Calculated properties

4H-carborundum (space group P6_3mc), Cr_i migration, net charge 0; HSE06 (remark: At the highest saddle the closed shell isn't the lowest electronic state; If the spin changes on the way, to 2 unpaired electrons, the barrier in r2SCAN in the smaller cell could be as low as 3.01 eV; If the spin changes on the way, to 4 unpaired electrons, the barrier in r2SCAN could be as low as 2.60 eV; If the spin changes on the way, to 4 unpaired electrons, the barrier in HSE06 could be as low as 2.50 eV); migration energy barrier E_m parallel to the (0 0 1) plane 3.50 eV